crystal & space group & method & result \\
\hline
RuKRb$_2$OF$_5$ & I4mm, tetragonal & r2SCAN & electrons per atom (filled shells, Rb 4p) 6.0; band centre from the valence band top (filled shells, Rb 4p) -10.70 eV; electrons per atom (filled shells, K 3p) 6.0; band centre from the valence band top (filled shells, K 3p) -12.65 eV; electrons per atom (filled shells, Ru 4d) 5.8; band centre from the valence band top (filled shells, Ru 4d) -3.28 eV \\
Ta$_6$SrCs$_2$Cl$_{18}$ & R$\bar{3}$, rhombohedral & r²SCAN+rVV10 & electrons per atom (filled shells, Cs 5p) 6.0; band centre from the valence band top (filled shells, Cs 5p) -8.58 eV; electrons per atom (filled shells, Ta 5d) 3.5; band centre from the valence band top (filled shells, Ta 5d) -3.19 eV; electrons per atom (filled shells, Cl 3p) 5.4; band centre from the valence band top (filled shells, Cl 3p) -4.54 eV \\
Al$_3$Cu$_3$Ni$_2$ & P$\bar{1}$, triclinic & r2SCAN & electrons per atom (filled shells, Ni 3d) 9.0; band centre from the Fermi level (filled shells, Ni 3d) -2.12 eV; electrons per atom (filled shells, Cu 3d) 9.7; band centre from the Fermi level (filled shells, Cu 3d) -3.70 eV; electrons per atom (filled shells, Al 3p) 2.6; band centre from the Fermi level (filled shells, Al 3p) -4.36 eV \\
GaPd$_6$Ba$_2$P & R$\bar{3}$m, rhombohedral & r2SCAN & electrons per atom (filled shells, Ga 4p) 2.3; band centre from the Fermi level (filled shells, Ga 4p) -2.48 eV; electrons per atom (filled shells, P 3p) 3.8; band centre from the Fermi level (filled shells, P 3p) -3.96 eV \\
Sn$_2$ZnCdAs$_4$ & I$\bar{4}$, tetragonal & r²SCAN+rVV10 & electrons per atom (filled shells, Cd 4d) 10; band centre from the valence band top (filled shells, Cd 4d) -8.49 eV; electrons per atom (filled shells, Zn 3d) 10; band centre from the valence band top (filled shells, Zn 3d) -6.99 eV; electrons per atom (filled shells, Sn 5s) 1.3; band centre from the valence band top (filled shells, Sn 5s) -8.08 eV \\
InHfSc$_3$ & P2$_1$/m, monoclinic & r2SCAN & electrons per atom (filled shells, In 5p) 2.8; band centre from the Fermi level (filled shells, In 5p) -2.06 eV \\
BaCaNi & P21/m & r²SCAN+rVV10 & electrons per atom (filled shells, Ba 5p) 6.0; band centre from the Fermi level (filled shells, Ba 5p) -14.09 eV; electrons per atom (filled shells, Ni 3d) 9.1; band centre from the Fermi level (filled shells, Ni 3d) -1.44 eV \\
C14H18BrNO4S & P21 & r²SCAN+rVV10 & electrons per atom (filled shells, C 2p) 2.8; band centre from the valence band top (filled shells, C 2p) -4.13 eV; electrons per atom (filled shells, H 1s) 0.7; band centre from the valence band top (filled shells, H 1s) -4.45 eV; electrons per atom (filled shells, O 2p) 4.6; band centre from the valence band top (filled shells, O 2p) -3.13 eV \\